{"formula": "Ba2CuPO", "sg": "#11", "xc": "r²SCAN", "formation energy relative to the convex hull [meV atom⁻¹]": 60, "atomization energy per atom [eV per atom]": 4.41, "ρ [g/cc]": 5.40}
{"formula": "K3Cr2P3S12", "sg": "P21/c", "xc": "r²SCAN+rVV10", "formation energy relative to the convex hull [meV atom⁻¹]": 0.0, "atomization energy per atom [eV per atom]": 3.78, "ρ [g/cc]": 2.26}
{"formula": "Li2MnGe3O8", "sg": "#166", "xc": "r²SCAN+U", "formation energy relative to the convex hull [meV atom⁻¹]": 38, "ρ [g/cc]": 4.74}
{"formula": "C20H30Cl2MnN8O4", "sg": "P-1", "xc": "r²SCAN+rVV10", "formation energy relative to the convex hull [meV atom⁻¹]": 276, "atomization energy per atom [eV per atom]": 4.50, "ρ [g/cc]": 1.54}
{"formula": "AgSnF5", "sg": "#15", "xc": "r²SCAN", "formation energy relative to the convex hull [meV atom⁻¹]": 2, "atomization energy per atom [eV per atom]": 3.77, "ρ [g/cc]": 4.62, "formation energy E_f calculated with spin–orbit coupling (SOC) [eV per atom]": -2.258}
{"formula": "K4ZnSi2O7", "sg": "#2", "xc": "r²SCAN", "formation energy relative to the convex hull [meV atom⁻¹]": 74, "atomization energy per atom [eV per atom]": 4.79, "ρ [g/cc]": 2.77}
{"formula": "NaFeCrF6", "sg": "#150", "xc": "r²SCAN+U", "formation energy relative to the convex hull [meV atom⁻¹]": 1, "ρ [g/cc]": 3.61}
{"formula": "MgAsSe3", "sg": "#148", "xc": "r²SCAN+rVV10", "formation energy relative to the convex hull [meV atom⁻¹]": 53, "atomization energy per atom [eV per atom]": 3.21, "ρ [g/cc]": 4.49}
{"formula": "C15H18O2", "sg": "P-1", "xc": "r²SCAN+rVV10", "formation energy relative to the convex hull [meV atom⁻¹]": 145, "atomization energy per atom [eV per atom]": 4.83, "ρ [g/cc]": 1.22}
{"formula": "CrVO3", "sg": "#5", "xc": "r²SCAN+U", "formation energy relative to the convex hull [meV atom⁻¹]": 7, "ρ [g/cc]": 5.05}
{"formula": "C13H6Br2ClN2O3Re", "sg": "P-1", "xc": "r²SCAN+rVV10", "formation energy relative to the convex hull [meV atom⁻¹]": 259, "atomization energy per atom [eV per atom]": 5.40, "ρ [g/cc]": 2.65, "formation energy E_f calculated with spin–orbit coupling (SOC) [eV per atom]": -0.231}
{"formula": "Ba2SiSe4", "sg": "Ama2", "xc": "r²SCAN+rVV10", "formation energy relative to the convex hull [meV atom⁻¹]": 56, "atomization energy per atom [eV per atom]": 4.53, "ρ [g/cc]": 4.66, "observed": "Ba2SiSe4 (monoclinic, P21/m): density = 4.9 g/cm³ (calculated from X-ray cell)"}
{"formula": "Na3Mg2F7", "sg": "#139", "xc": "r²SCAN", "formation energy relative to the convex hull [meV atom⁻¹]": 54, "atomization energy per atom [eV per atom]": 4.43, "ρ [g/cc]": 2.86}
{"formula": "Li3V(PO4)2", "sg": "#2", "xc": "r²SCAN+U", "formation energy relative to the convex hull [meV atom⁻¹]": 18, "ρ [g/cc]": 3.22}
{"formula": "Ce4NpO10", "sg": "#139", "xc": "r²SCAN", "formation energy relative to the convex hull [meV atom⁻¹]": 1, "atomization energy per atom [eV per atom]": 6.96, "ρ [g/cc]": 7.93, "formation energy E_f calculated with spin–orbit coupling (SOC) [eV per atom]": -3.720}
{"formula": "C12H11Cl2N3Zn", "sg": "P-1", "xc": "r²SCAN+rVV10", "formation energy relative to the convex hull [meV atom⁻¹]": 186, "atomization energy per atom [eV per atom]": 4.90, "ρ [g/cc]": 1.78}